Simulation summary

crystal, symmetry, system, theory, remark, result
Ca₂Ir₂GaAl, Ibam, -, DFT (r2SCAN), -, shear modulus G 31.1 GPa; elastic modulus 82.6 GPa; lateral contraction ratio ν 0.33; mass density 7.66 g/cm^3; inverse volume compressibility 79.6 GPa; elastic anisotropy index Aᵁ 0.17
CuNb₃O₈, P2₁/c, -, r²SCAN + SOC, "The undoped crystal's own electrons and holes change the coefficient by 10 μV/K or more up to 10¹⁹ per cm³ at 600 K and up to 10²⁰ at 900 K, and the second set's often at heavier doping and lower temperature too. Those values, of which some even have their sign reversed, hang on the gap, and on giving electrons and holes the same relaxation time. r2SCAN usually makes a gap too narrow. HSE06 gives these bands a gap of 1.76 eV; The holes are so heavy that they may hop rather than move in bands, which the calculation assumes", "σ/τ (undoped, best-conducting axis, 600 K) 0.0043 ×10¹⁸ per Ω m s; σ/τ (undoped, best-conducting axis, 900 K) 0.077 ×10¹⁸ per Ω m s; σ/τ (no doping, second principal direction, T = 600 K) 0.0019 ×10¹⁸ per Ω m s; σ/τ (no doping, second principal direction, T = 900 K) 0.036 ×10¹⁸ per Ω m s"
LaCoAl, C2/m, -, DFT (r2SCAN), -, elastic modulus c44 50.7 GPa; elastic modulus c55 26.8 GPa; elastic modulus c66 59.9 GPa; elastic modulus c15 5.1 GPa; elastic modulus c25 4.3 GPa; elastic modulus c35 -33.8 GPa
Be₂HgZnS₄, Cm, "neutral missing mercury atom, 32-atom supercell", DFT (r2SCAN), -, theoretical maximum bandgap in the neighbourhood of the Fermi energy 2.253 eV; theoretical E_LUMO − E_HOMO 0.000 eV
CuAl2Si2As5, P1, temperature: 300, hybrid DFT (HSE06), -, "largest principal value of the lattice thermal conductivity tensor at 300 K (HSE06, phonon BTE) 22.56 W m-1 K-1; HSE06-BTE average κ_lat at 300 K with no isotope scattering 22.12 W m-1 K-1; 4ph share of the total scattering rate of heat-carrying phonons at 300 K (HSE06 phonon BTE) 9.9 %; phonon mean free path at which the normalized cumulative κ_L reaches 0.5 (BTE with HSE06, T = 300 K) 360.4 nm; κ_ph(300 K) along a from HSE06 Boltzmann transport calculations 21.87 W m-1 K-1; lattice thermal conductivity κ_b at 300 K from HSE06 BTE calculations 22.34 W m-1 K-1"
Y₂ScN₃, P3̄m1, for T = 600 K, DFT (r2SCAN), -, cutoff frequency for 50% of the phonon heat transport in 100 nm grains 149 1/cm; cutoff frequency for 90% of the phonon heat transport in 100 nm grains 376 1/cm
BaNb4O11, P6322, "(10-12) surface, ending in O over O and 2 Nb", DFT (r2SCAN), -, perpendicular relaxation of the outermost oxygen atoms away from the slab's central plane -0.17 Å
CsScPuBr₆, C2, -, r²SCAN+rVV10, -, total magnetic moment per atom 0.67 μB per atom